When Ge3Te [P4/mmm] is calculated with MS0, the cell volume (4 atoms) is 87.52 Å³.